First-principles data

According to r²SCAN+U, Li2FeBr4 (space group Cmmm) has a ratio of bulk to shear moduli (K/G) of 1.63, a longitudinal wave velocity of 3.23 km/s, a shear-wave speed c_s of 1.88 km/s, a v_m of 2.08 km/s, a T_Debye of 217 K and a κ_L,min of 0.47 W/m·K.
According to Boltzmann equation in r²SCAN, with Sc's mass set to 114.8, thortveitite (O7Sc2Si2) (space group No. 12) (temperature: 300, mass of: Sc, mass: 114.8) has an average lattice thermal conductivity at room temperature (BTE, r2SCAN) with the atomic mass of one element changed of 8.62 W/m·K, a lattice thermal conductivity along the most conductive direction at room temperature (BTE, r2SCAN, atomic mass of one element changed) of 9.24 W/m·K, a r2SCAN BTE phonon thermal conductivity κ_ph in the direction of poorest heat conduction at room temperature, with one element assigned a different mass of 7.50 W/m·K, a lattice thermal conductivity anisotropy κ_max/κ_min at room temperature with one element's mass changed (BTE, r2SCAN) of 1.23, a r2SCAN BTE isotope-pure κ_ph at room temperature, averaged over directions, with one element assigned a different mass of 8.63 W/m·K and a mean relative phonon linewidth at room temperature (BTE, r2SCAN, one element's mass changed) of 1.72 %.